## Ga2ScN3 (P3m1)
r²SCAN results
remark: the magnetic order is undecided
net magnetic moment: 0.04 μB per formula unit

## Mn2NiLi3F12 (I41md)
HSE06 results
total spin moment per formula unit: 3.00 μB